First-principles data

compound & space group & theory & relative total energy (P3m1 phase taken as zero) [meV per atom] \\
\hline
Mg2SeTe & P4/mmm & LAK & 180.9 \\